Calculated properties

Task: estimate the a learned potential, harmonic, on a structure that the potential relaxed and DFT didn't result for magnesium chloride (MgCl2) [Pnnm, orthorhombic].
Answer: upper edge divided by lower edge of the lowest-frequency gap in the phonon spectrum computed with a machine-learning force field (1 without a gap) 1, EZP (ML potential) 36.8 meV/atom and vibrational entropy at 298 K by a learned potential 89.4 J/(mol K)
Experiment gives MgCl2 (chloromagnesite, R-3m) a standard entropy of 21.42 cal/(mol K) (298 K).

Task: estimate the PET-MAD, harmonic (on a structure that the potential relaxed and DFT didn't) result for Cd7Te6I2 [P-4m2].
Answer: upper edge divided by lower edge of the lowest-frequency gap in the phonon spectrum computed with a machine-learning force field (1 without a gap) 1, EZP (ML potential) 17.2 meV/atom, vibrational entropy at 298 K by a learned potential 754 J/(mol K) and harmonic heat capacity at 298 K by a learned potential 366 J/(mol K)

Task: estimate the a learned potential, harmonic, on a structure that the potential relaxed and DFT didn't result for Li2Lu2Cu2P3 [P-3m1].
Answer: upper edge divided by lower edge of the lowest-frequency gap in the phonon spectrum computed with a machine-learning force field (1 without a gap) 1.23, EZP (ML potential) 43.8 meV/atom and vibrational entropy at 298 K by a learned potential 249.3 J/(mol K)

Q: What does a learned potential, harmonic, on a structure that the potential relaxed and DFT didn't give for ScCuAs2 [P4/nmm, tetragonal]?
A: The upper edge divided by lower edge of the lowest-frequency gap in the phonon spectrum computed with a machine-learning force field (1 without a gap) is 1, the EZP (ML potential) is 30.8 meV/atom and the vibrational entropy at 298 K by a learned potential is 130.8 J/(mol K).

Task: estimate the a learned potential, harmonic, on a structure that the potential relaxed and DFT didn't result for K4CuO2Br [Cmmm, orthorhombic].
Answer: upper edge divided by lower edge of the lowest-frequency gap in the phonon spectrum computed with a machine-learning force field (1 without a gap) 1.86, EZP (ML potential) 32.6 meV/atom and vibrational entropy at 298 K by a learned potential 287.2 J/(mol K)

Task: estimate the a learned potential, harmonic, on a structure that the potential relaxed and DFT didn't result for SrCaSi [Pnma, orthorhombic] (element: Sr).
Answer: upper edge divided by lower edge of the lowest-frequency gap in the phonon spectrum computed with a machine-learning force field (1 without a gap) 1, EZP (ML potential) 28.6 meV/atom, vibrational entropy at 298 K by a learned potential 106.5 J/(mol K), Sr phonon band center (MLIP) 95 1/cm and one-dimensional root-mean-square displacement of strontium at 298 K (MLIP) 0.115 Å

Q: What does PET-MAD, harmonic (on a structure that the potential relaxed and DFT didn't) give for YNbN2I2 [P21/m]?
A: The upper edge divided by lower edge of the lowest-frequency gap in the phonon spectrum computed with a machine-learning force field (1 without a gap) is 1.06, the EZP (ML potential) is 49.7 meV/atom, the vibrational entropy at 298 K by a learned potential is 186.6 J/(mol K) and the harmonic heat capacity at 298 K by a learned potential is 124.8 J/(mol K).

Task: estimate the a learned potential, harmonic, on a structure that the potential relaxed and DFT didn't result for Sc2SnSe4 [Pnma, orthorhombic].
Answer: upper edge divided by lower edge of the lowest-frequency gap in the phonon spectrum computed with a machine-learning force field (1 without a gap) 1, EZP (ML potential) 27.4 meV/atom and vibrational entropy at 298 K by a learned potential 261.8 J/(mol K)

Task: estimate the PET-MAD, harmonic (on a structure that the potential relaxed and DFT didn't) result for Ti6CuAgN2 [Pmmn, orthorhombic].
Answer: upper edge divided by lower edge of the lowest-frequency gap in the phonon spectrum computed with a machine-learning force field (1 without a gap) 1.08, EZP (ML potential) 51.1 meV/atom, vibrational entropy at 298 K by a learned potential 240 J/(mol K) and harmonic heat capacity at 298 K by a learned potential 211 J/(mol K)

Task: estimate the PET-MAD, harmonic (on a structure that the potential relaxed and DFT didn't) result for Li2Hg3S4 [P-1, triclinic].
Answer: upper edge divided by lower edge of the lowest-frequency gap in the phonon spectrum computed with a machine-learning force field (1 without a gap) 1.25, EZP (ML potential) 35.1 meV/atom, vibrational entropy at 298 K by a learned potential 335.7 J/(mol K) and harmonic heat capacity at 298 K by a learned potential 204.3 J/(mol K)

Q: What does a learned potential, harmonic, on a structure that the potential relaxed and DFT didn't give for MgPt2Be [P4/mmm, tetragonal] (element: Pt)?
A: The upper edge divided by lower edge of the lowest-frequency gap in the phonon spectrum computed with a machine-learning force field (1 without a gap) is 1.08, the EZP (ML potential) is 42.3 meV/atom, the vibrational entropy at 298 K by a learned potential is 114.4 J/(mol K), the Pt phonon band center (MLIP) is 119 1/cm and the one-dimensional root-mean-square displacement of platinum at 298 K (MLIP) is 0.064 Å.

Q: What does PET-MAD, harmonic (on a structure that the potential relaxed and DFT didn't) give for RbNaZrF6 [P4/nmm, tetragonal]?
A: The upper edge divided by lower edge of the lowest-frequency gap in the phonon spectrum computed with a machine-learning force field (1 without a gap) is 1.05, the EZP (ML potential) is 42.4 meV/atom, the vibrational entropy at 298 K by a learned potential is 276.3 J/(mol K) and the harmonic heat capacity at 298 K by a learned potential is 197.1 J/(mol K).

Task: estimate the PET-MAD, harmonic (on a structure that the potential relaxed and DFT didn't) result for Ti3P [Pnma].
Answer: upper edge divided by lower edge of the lowest-frequency gap in the phonon spectrum computed with a machine-learning force field (1 without a gap) 1.04, EZP (ML potential) 45.9 meV/atom, vibrational entropy at 298 K by a learned potential 96.0 J/(mol K) and harmonic heat capacity at 298 K by a learned potential 88.0 J/(mol K)

Q: What does PET-MAD, harmonic, on a structure that the potential relaxed and DFT didn't give for RbHf2N3 [I4/mmm, tetragonal]?
A: The upper edge divided by lower edge of the lowest-frequency gap in the phonon spectrum computed with a machine-learning force field (1 without a gap) is 1.05, the EZP (ML potential) is 57.4 meV/atom and the vibrational entropy at 298 K by a learned potential is 142.8 J/(mol K).

Task: estimate the a learned potential, harmonic, on a structure that the potential relaxed and DFT didn't result for BaCa2Br6 [Pnma, orthorhombic].
Answer: upper edge divided by lower edge of the lowest-frequency gap in the phonon spectrum computed with a machine-learning force field (1 without a gap) 1.25, EZP (ML potential) 20.5 meV/atom and vibrational entropy at 298 K by a learned potential 408.6 J/(mol K)

Q: What does PET-MAD, harmonic (on a structure that the potential relaxed and DFT didn't) give for Tl2AgCuI4 [I-42m] (element: Cu)?
A: The upper edge divided by lower edge of the lowest-frequency gap in the phonon spectrum computed with a machine-learning force field (1 without a gap) is 1, the EZP (ML potential) is 11.3 meV/atom, the vibrational entropy at 298 K by a learned potential is 477.6 J/(mol K), the harmonic heat capacity at 298 K by a learned potential is 197.6 J/(mol K), the Cu phonon band center (MLIP) is 77 1/cm and the one-dimensional root-mean-square displacement of copper at 298 K (MLIP) is 0.221 Å.

Task: estimate the PET-MAD, harmonic (on a structure that the potential relaxed and DFT didn't) result for Hf2MoRe3 [Amm2, orthorhombic].
Answer: upper edge divided by lower edge of the lowest-frequency gap in the phonon spectrum computed with a machine-learning force field (1 without a gap) 1, EZP (ML potential) 24.0 meV/atom, vibrational entropy at 298 K by a learned potential 233.4 J/(mol K) and harmonic heat capacity at 298 K by a learned potential 144.6 J/(mol K)

Q: What does a learned potential, harmonic, on a structure that the potential relaxed and DFT didn't give for Cs2LiBiO4 [Cmc21]?
A: The upper edge divided by lower edge of the lowest-frequency gap in the phonon spectrum computed with a machine-learning force field (1 without a gap) is 1.09, the EZP (ML potential) is 46.6 meV/atom and the vibrational entropy at 298 K by a learned potential is 262.4 J/(mol K).

Q: What does PET-MAD, harmonic (on a structure that the potential relaxed and DFT didn't) give for CuAuBr4 [P4_2/m, tetragonal]?
A: The upper edge divided by lower edge of the lowest-frequency gap in the phonon spectrum computed with a machine-learning force field (1 without a gap) is 1.3, the EZP (ML potential) is 21.2 meV/atom, the vibrational entropy at 298 K by a learned potential is 276.6 J/(mol K) and the harmonic heat capacity at 298 K by a learned potential is 144.6 J/(mol K).

Q: What does a learned potential, harmonic, on a structure that the potential relaxed and DFT didn't give for Ta5SnAs4 [I4_1, tetragonal] (element: Sn)?
A: The upper edge divided by lower edge of the lowest-frequency gap in the phonon spectrum computed with a machine-learning force field (1 without a gap) is 1.09, the EZP (ML potential) is 32.5 meV/atom, the vibrational entropy at 298 K by a learned potential is 321 J/(mol K), the Sn phonon band center (MLIP) is 182 1/cm and the one-dimensional root-mean-square displacement of tin at 298 K (MLIP) is 0.062 Å.

Q: What does a learned potential, harmonic, on a structure that the potential relaxed and DFT didn't give for RbMnO2 [Cmcm, orthorhombic]?
A: The upper edge divided by lower edge of the lowest-frequency gap in the phonon spectrum computed with a machine-learning force field (1 without a gap) is 1.23, the EZP (ML potential) is 54.8 meV/atom and the vibrational entropy at 298 K by a learned potential is 108.8 J/(mol K).

Q: What does a learned potential, harmonic, on a structure that the potential relaxed and DFT didn't give for RhH3 [Immm, orthorhombic]?
A: The upper edge divided by lower edge of the lowest-frequency gap in the phonon spectrum computed with a machine-learning force field (1 without a gap) is 2, the EZP (ML potential) is 147.6 meV/atom and the vibrational entropy at 298 K by a learned potential is 39.2 J/(mol K).

Q: What does a learned potential, harmonic, on a structure that the potential relaxed and DFT didn't give for LiCa2IrN2 [Pmmm]?
A: The upper edge divided by lower edge of the lowest-frequency gap in the phonon spectrum computed with a machine-learning force field (1 without a gap) is 1.06, the EZP (ML potential) is 57.5 meV/atom and the vibrational entropy at 298 K by a learned potential is 142.8 J/(mol K).

Task: estimate the PET-MAD, harmonic (on a structure that the potential relaxed and DFT didn't) result for SrInGaTe4 [I-4, tetragonal] (element: Sr).
Answer: upper edge divided by lower edge of the lowest-frequency gap in the phonon spectrum computed with a machine-learning force field (1 without a gap) 1.07, EZP (ML potential) 19.5 meV/atom, vibrational entropy at 298 K by a learned potential 325.5 J/(mol K), harmonic heat capacity at 298 K by a learned potential 170.1 J/(mol K), Sr phonon band center (MLIP) 81 1/cm and one-dimensional root-mean-square displacement of strontium at 298 K (MLIP) 0.147 Å